Calculated properties

- (0 1 1) NbVO5 surface (Pnma, orthorhombic): r²SCAN surface energy 0.54 J/m2
- Sc8IrPd2 (C2/m, monoclinic), 193Ir Mössbauer spectrum: r²SCAN isomer shift against Ir metal (Ir) 2.41 mm/s
- Y12Fe6In (Im-3): r²SCAN states at the Fermi level per eV per atom of its element (Y 4d) 0.80, states at the Fermi level per eV per atom of its element (Fe 3d) 0.56, states at the Fermi level per eV per atom of its element (In 5s) 0.017, states at the Fermi level per eV per atom of its element (In 5p) 0.36
- Mg3Sc2Ru (P4/mmm, tetragonal): GGA-PBEsol density of states within about 0.2 eV of the Fermi level 0.454 states/eV per atom, shear modulus (Hill average) 33.31 GPa, Young's modulus (Hill average) 83.91 GPa, elastic constant C11 141.9 GPa, elastic constant C12 24.80 GPa, elastic constant C13 43.05 GPa
- YCrSnO6 (Cc, monoclinic): r2SCAN+U energy above hull 173 meV/atom, density 5.34 g/cm³, formation energy with spin-orbit coupling -2.349 eV/atom
- Si2N2Te (Cmc21, orthorhombic): HSE calculated band gap 2.00 eV
- Ca5Al2Si2N8 (Pbcn): HSE calculated least direct gap 4.01 eV, calculated band gap with spin-orbit coupling 4.01 eV
- K2LiAlP2 (Ibam, orthorhombic), holes: HSE06 + SOC Seebeck coefficient at 300 K (doping 1e+18 per cm³) 614 μV/K, Seebeck coefficient at 300 K (doping 1e+19 per cm³) 416 μV/K, Seebeck coefficient at 300 K (doping 1e+20 per cm³) 218 μV/K, Seebeck coefficient at 300 K (doping 1e+21 per cm³) 52 μV/K
- RbCeCoF6 (Imma, orthorhombic): HSE sizes of the largest moments within atomic spheres (Co) 2.64 μB, sizes of the largest moments within atomic spheres (Ce) 0.94 μB
- Li3Au4Al (I4/mmm, tetragonal): r²SCAN electrons per atom (filled shells, Au 5d) 9.8, band centre from the Fermi level (filled shells, Au 5d) -4.87 eV, electrons per atom (filled shells, Al 3p) 2.6, band centre from the Fermi level (filled shells, Al 3p) -4.05 eV
- YNi2In (Pmma, orthorhombic): r²SCAN volume 17.6 Å³/atom
- Cs2EuV4O12 (P4/mmm, tetragonal): r²SCAN states at the Fermi level per eV per atom of its element (Eu 5d) 0.052, states at the Fermi level per eV per atom of its element (Eu 4f) 4.81, states at the Fermi level per eV per atom of its element (V 3d) 0.57, states at the Fermi level per eV per atom of its element (O 2p) 0.056
- Zn0.875Cd0.125S0.3125Se0.6875/Zn0.375Cd0.5Mg0.125S on GaAs(001): HSE06 + SOC electron barrier from the first layer into the second -0.265 eV, hole barrier from the first layer into the second 0.654 eV, calculated first layer's gap 2.325 eV, calculated second layer's gap 2.714 eV
- Nb7Ru6B8 (P6/m): r²SCAN rms displacement at 298 K (Nb, c) 0.047 Å, rms displacement at 298 K (Nb, perpendicular to c) 0.049 Å, rms displacement at 298 K (Ru, c) 0.058 Å, rms displacement at 298 K (Ru, perpendicular to c) 0.048 Å, rms displacement at 298 K (B, c) 0.061 Å, rms displacement at 298 K (B, perpendicular to c) 0.067 Å
- Sc3PSe2 (C2/m, monoclinic): r²SCAN energy of formation -1.85 eV/atom
- Ca12Ag6In (Im-3): r²SCAN field gradient Vzz (In) 0.00 ×10²¹ V/m²
- ZrAgAuZn (F-43m, cubic): r²SCAN shear modulus 30.0 GPa, Young's modulus 83.7 GPa, Poisson ratio 0.39, density 10.9 g/cm³, hydrostatic bulk modulus 132 GPa, universal anisotropy index 4.2
- Ca3LaAs3 (P213, cubic): r2SCAN+rVV10 mean Bader charge (Ca) 1.40 e, mean Bader charge (La) 1.57 e, mean Bader charge (As) -1.92 e
- (1 0 0) Zr7C2N6 surface (P4332, cubic): GGA-PBEsol work function 3.15 eV
- K4PdAs2S8 (P-1): r2SCAN+rVV10 hole mass (at 6° from b) 1.8 m_e, hole mass (at 17° from c) 4.8 m_e, hole mass (at 18° from the normal to the bc plane) 12 m_e
- K2S2O8 (P-1, triclinic): r²SCAN distance to the next valence band 0.04 eV
- RbKZnTe (F-43m, cubic): HSE calculated smallest direct gap 2.280 eV
- RbGdSe4 (P4/nbm, tetragonal): r2SCAN+rVV10 energy above hull 0.0 meV/atom, cohesive energy 4.01 eV/atom, density 5.51 g/cm³
- Y2S2Te (Immm, orthorhombic): HSE calculated band gap 2.62 eV
- Li4PbMnO6 (C2, monoclinic): r2SCAN+U bulk modulus 94 GPa
- Cs2PbCl2At2 (I4/mmm, tetragonal), 6 GPa: r²SCAN (remark: without LO-TO splitting) top optical phonon 231 cm-1
- SrMgZnCuSi2 (C2/m, monoclinic): GAM (remark: doubtful: it includes the strain energy of another functional's geometry) energy of mixing from SrMgZn2Si2 and SrMgCu2Si2 in the P-3m1 structure 4.009 meV/atom
- a-Hf–Lu–Al–O–N (29.3 at.% Hf, 6.4 at.% Lu, 4.4 at.% Al, 29.9 at.% O and 29.9 at.% N): r2SCAN+rVV10 (remark: a learned potential made the glass; this method failed its lab check; its conductivities tend to be low) Allen-Feldman thermal conductivity (600 K) 0.903 W/(m K)
- Pb4SnS3Se2 (Imm2), (010) surface, 11.9 Å film: HSE calculated band gap 1.59 eV
- LuNi0.5Fe0.5O3 (Pnma), random alloy: r2SCAN+U volume 10.7 Å³/atom
- Mg2SiGeSe6 (R3, rhombohedral): r²SCAN lowest optical phonon at the zone centre (negative if imaginary) 94.80 cm⁻¹
- Ni3Pd5Te (C2/m, monoclinic), double counting: fixed, bands: pbesol, kelvin: 600: PBEsol+DMFT at 600 K with a fixed double counting magnetic ions' share of the states at the poorer edge of the gap by DMFT, taken as 0 if there is no gap or a wide band sets it 0.00 %